DFT results

r2SCAN+rVV10 gives Al₅LiSb₄Te₂ (C2) a total spin moment of 0.00 μB per formula unit.
r2SCAN+rVV10 gives Ga₂PSe (P6₃/mmc) a total spin moment of 0.00 μB per formula unit.
DFT (r2SCAN) predicts that NiLa₂ (C2/m) has a total spin moment of 0.42 μB per formula unit.
r2SCAN+rVV10 predicts that LiMnF4 (C2/m) has a total spin moment of 0.00 μB per formula unit.
DFT (r2SCAN) gives Ir₁₁Nd₂La₂ (P3̄m1) (remark: 4f moments left out) a total spin moment of 0.00 μB per formula unit.
r2SCAN+U gives LaAc3Fe4O12 (R32) a total spin moment of 0.00 μB per formula unit.
r2SCAN+U gives GaMn₇Ba₁₆O₃₂ (C2/m) (remark: the magnetic order is undecided) a total spin moment of 2.87 μB per formula unit.
DFT (r2SCAN) predicts that Li₅Si₂B₁₂ (P2₁/m) has a total spin moment of 0.00 μB per formula unit.
hybrid DFT (HSE06) gives Al₅Mg₂Ba₂LiN₈ (P1̄) a total spin moment of 0.00 μB per formula unit.
r2SCAN+rVV10 gives VWS₃Te (P3m1) (remark: another spin order may be lower) a total spin moment of 0.89 μB per formula unit.
r2SCAN+rVV10 gives CaPdIn4 (Cmcm) a total spin moment of 0.00 μB per formula unit.
DFT (LDA) gives FeAu (R-3m) (remark: another spin order may be lower) a total spin moment of 2.88 μB per formula unit.
r2SCAN+rVV10 predicts that Be₂ZnSe₃ (P6₁) has a total spin moment of 0.00 μB per formula unit.
DFT (r2SCAN) gives In₂HgNa (P4/mmm) a total spin moment of 0.00 μB per formula unit.
HSE06+D3 gives lutetium oxyfluoride (P4/nmm) a total spin moment of 0.00 μB per formula unit.
r2SCAN+SOC predicts that Hf2FeIr2NiAl2 (P-4m2) has a total spin moment of 0.28 μB per formula unit.